Calculated properties

Zn6PdCa (space group P4/mmm, tetragonal); MACE-MPA-0 (machine-learned potential); elastic constant C44: 11.89 GPa; Poisson's ratio (Hill average): 0.404; longitudinal speed of sound in a polycrystal: 3.346 km/s; transverse speed of sound in a polycrystal: 1.343 km/s; elastic Debye temperature: 170.5 K
FeKS3 (space group R-3m, rhombohedral); DFT-r2SCAN; elastic constant C44: 9.63 GPa; Poisson's ratio (Hill average): 0.320; longitudinal speed of sound in a polycrystal: 4.468 km/s; transverse speed of sound in a polycrystal: 2.297 km/s; elastic Debye temperature: 275.9 K
RbCl2F (space group P4/mmm, tetragonal); PET-MAD-S 1.6 (machine-learned potential); elastic constant C44: 0.83 GPa; Poisson's ratio (Hill average): 0.364
Nb2Co3Cu (space group R-3m); SevenNet-l3i5 (machine-learned potential); elastic constant C44: 43.92 GPa; Poisson's ratio (Hill average): 0.365; longitudinal speed of sound in a polycrystal: 5.569 km/s; transverse speed of sound in a polycrystal: 2.567 km/s; elastic Debye temperature: 364.7 K
Re2Ir3Zn (space group P4/mmm); MACE-MPA-0 (machine-learned potential); elastic constant C44: 151.8 GPa; Poisson's ratio (Hill average): 0.265; longitudinal speed of sound in a polycrystal: 5.018 km/s; transverse speed of sound in a polycrystal: 2.838 km/s; elastic Debye temperature: 385.3 K
Bi2SnGa4Se (space group I-42m, tetragonal); SevenNet-l3i5+D3(BJ) (machine-learned potential); elastic constant C44: 4.73 GPa; Poisson's ratio (Hill average): 0.428; longitudinal speed of sound in a polycrystal: 2.870 km/s; transverse speed of sound in a polycrystal: 1.019 km/s; elastic Debye temperature: 111.4 K
Sn3Tl3Sr2BaH3 (space group R3, rhombohedral); MACE-MPA-0 (machine-learned potential); elastic constant C44: 20.85 GPa; Poisson's ratio (Hill average): 0.250; longitudinal speed of sound in a polycrystal: 2.723 km/s; transverse speed of sound in a polycrystal: 1.571 km/s; elastic Debye temperature: 175.3 K
Al4Ga3ZnSr2 (space group P-4m2, tetragonal); PET-OMAD-S (machine-learned potential); elastic constant C44: 18.30 GPa; Poisson's ratio (Hill average): 0.308; longitudinal speed of sound in a polycrystal: 4.353 km/s; transverse speed of sound in a polycrystal: 2.294 km/s; elastic Debye temperature: 279.0 K
VCuCd2 (space group P4/mmm), on the lattice of VCuGa2; N12 (remark: doubtful: a control may not isolate what it is meant to, or may not be quite as described); elastic constant C44: 149.5 GPa
Mg9Ca2Ba (space group R-3m, rhombohedral); MACE-MPA-0 (machine-learned potential); elastic constant C44: 17.25 GPa; Poisson's ratio (Hill average): 0.246
AgYMg2 (space group F-43m, cubic); DFT-r2SCAN; elastic constant C44: 38.82 GPa; Poisson's ratio (Hill average): 0.296; longitudinal speed of sound in a polycrystal: 4.434 km/s; transverse speed of sound in a polycrystal: 2.388 km/s; elastic Debye temperature: 282.5 K
ZnSr4 (space group I4/m, tetragonal); PET-OMAD-S (machine-learned potential); elastic constant C44: 9.09 GPa; Poisson's ratio (Hill average): 0.327